Computed values

DFT-r2SCAN predicts that Ta2CAs (R3m) has a volume of the unit cell (hexagonal axes) of 169.4 Å³ and a number of atoms in the cell of 12. DFT-r2SCAN gives K2SnI6 (P4/mnc) a volume of the unit cell (18 atoms) of 764.3 Å³. r2SCANh predicts that hexagonal TaSi2 has a volume of the unit cell (Z = 3) of 128.9 Å³. DFT-HSE06 predicts that Ca6SeTe5 (C2/m) has a volume of the unit cell (24 atoms) of 753.2 Å³. MACE-MPA-0 (machine-learned potential) predicts that NbPt (Pm-3m) has a volume of the unit cell of 34.85 Å³, a number of formula units Z of 1 and a volume per atom of 17.43 Å³. DFT-r2SCAN predicts that Cu2ZnSiSe2S2 (Fmm2) has a volume of the unit cell (32 atoms) of 622.1 Å³ and a volume per atom of 19.44 Å³. DFT-r2SCAN predicts that Mn2In2Ge (P-3m1) has a volume of the unit cell of 97.55 Å³ and a number of atoms in the cell of 5. DFT (LDA) predicts that CoPd3Ni2 (C2/m) has a volume of the unit cell (Z = 2) of 148.7 Å³. PBEsol+D3 predicts that GaAlN2 (P4/nmm) has a volume of the unit cell of 71.01 Å³ and a number of atoms in the cell of 8. DFT-PBEsol predicts that MnTiZr6 (P-6m2) has a volume of the unit cell (8 atoms) of 164.3 Å³. DFT-HSE06 predicts that Cs2ScBiTe4 (P2/m) has a volume of the unit cell of 309.0 Å³, a number of formula units Z of 1 and a volume per atom of 38.63 Å³. DFT-r2SCAN gives SbNO (P3_2) a volume of the unit cell of 150.4 Å³ and a number of formula units Z of 3.